At the r2SCAN level, ScRu4Sn3 [#139] shows a n(Sn 5p) per atom summed over filled states of 2.6 and a barycentre of the filled part of the Sn 5p band referenced to the Fermi energy of -4.14 eV. According to r2SCAN, YCuZn11 [#12] has a n(Y 4d) per atom summed over filled states of 3.1, a barycentre of the filled part of the Y 4d band referenced to the Fermi energy of -2.08 eV, a n(Cu 3d) per atom summed over filled states of 9.8, a barycentre of the filled part of the Cu 3d band referenced to the Fermi energy of -3.45 eV, a n(Zn 3d) per atom summed over filled states of 10 and a barycentre of the filled part of the Zn 3d band referenced to the Fermi energy of -7.69 eV. At the r²SCAN+rVV10 level, C5H9Br3O2 [#11] shows a n(Br 4p) per atom summed over filled states of 5.0 and a centre of gravity of the occupied Br 4p states with respect to the top of the valence band of -2.65 eV. At the r²SCAN+U level, Sr4NiFe3O12 [Im-3m] shows a n(Ni 3d) per atom summed over filled states of 8.0, a barycentre of the filled part of the Ni 3d band referenced to the Fermi energy of -3.59 eV, a n(Fe 3d) per atom summed over filled states of 5.6, a barycentre of the filled part of the Fe 3d band referenced to the Fermi energy of -5.78 eV, a n(O 2p) per atom summed over filled states of 5.1 and a barycentre of the filled part of the O 2p band referenced to the Fermi energy of -2.39 eV. According to r2SCAN, Ra6EuCl2F12 [#174] has a n(Eu 5d) per atom summed over filled states of 0.6, a centre of gravity of the occupied Eu 5d states with respect to the top of the valence band of -7.10 eV, a n(Eu 4f) per atom summed over filled states of 7.0, a centre of gravity of the occupied Eu 4f states with respect to the top of the valence band of -0.04 eV, a n(Cl 3p) per atom summed over filled states of 5.7 and a centre of gravity of the occupied Cl 3p states with respect to the top of the valence band of -5.68 eV. According to r2SCAN, TaIr2Cu [#139] has a n(Ta 5d) per atom summed over filled states of 3.9, a barycentre of the filled part of the Ta 5d band referenced to the Fermi energy of -3.38 eV, a n(Ir 5d) per atom summed over filled states of 8.0, a barycentre of the filled part of the Ir 5d band referenced to the Fermi energy of -3.06 eV, a n(Cu 3d) per atom summed over filled states of 9.7 and a barycentre of the filled part of the Cu 3d band referenced to the Fermi energy of -2.87 eV. At the r2SCAN level, Ba3Rh7In2 [R-3m] shows a n(In 5p) per atom summed over filled states of 2.1 and a barycentre of the filled part of the In 5p band referenced to the Fermi energy of -2.97 eV. At the r2SCAN level, FePd8In2 [#71] shows a n(In 5p) per atom summed over filled states of 1.9 and a barycentre of the filled part of the In 5p band referenced to the Fermi energy of -3.24 eV. According to r²SCAN+rVV10, Hg3ZrS2Cl6 [#164] has a n(Hg 5d) per atom summed over filled states of 9.9, a centre of gravity of the occupied Hg 5d states with respect to the top of the valence band of -5.41 eV, a n(Zr 4d) per atom summed over filled states of 2.4, a n(S 3p) per atom summed over filled states of 4.7, a centre of gravity of the occupied S 3p states with respect to the top of the valence band of -1.97 eV and a n(Cl 3p) per atom summed over filled states of 5.5. According to r²SCAN+rVV10, La3IrNSe [#11] has a n(N 2p) per atom summed over filled states of 3.8, a barycentre of the filled part of the N 2p band referenced to the Fermi energy of -2.46 eV, a n(Se 4p) per atom summed over filled states of 4.6 and a barycentre of the filled part of the Se 4p band referenced to the Fermi energy of -3.48 eV. According to r2SCAN, Ti3Zn4 [#148] has a n(Ti 3d) per atom summed over filled states of 3.3, a barycentre of the filled part of the Ti 3d band referenced to the Fermi energy of -1.43 eV, a n(Zn 3d) per atom summed over filled states of 9.9 and a barycentre of the filled part of the Zn 3d band referenced to the Fermi energy of -7.43 eV. At the r2SCAN level, CePdCuGe2 [#119] shows a n(Cu 3d) per atom summed over filled states of 9.7, a barycentre of the filled part of the Cu 3d band referenced to the Fermi energy of -3.22 eV, a n(Ge 4s) per atom summed over filled states of 1.4, a barycentre of the filled part of the Ge 4s band referenced to the Fermi energy of -9.01 eV, a n(Ge 4p) per atom summed over filled states of 3.0 and a barycentre of the filled part of the Ge 4p band referenced to the Fermi energy of -3.16 eV.